Calculated properties

Q: What does r2SCAN + spin-orbit coupling give for electron carriers in Ba₃CaPdO₆ [No. 167] (remark: The electrons are so heavy that they may hop rather than move in bands, which the calculation assumes)?
A: The Seebeck coefficient at 600 K (doping 1e+18 per cm³) is -812 μV/K, the Seebeck coefficient at 600 K (doping 1e+19 per cm³) is -614 μV/K, the Seebeck coefficient at 600 K (doping 1e+20 per cm³) is -416 μV/K and the Seebeck coefficient at 600 K (doping 1e+21 per cm³) is -216 μV/K.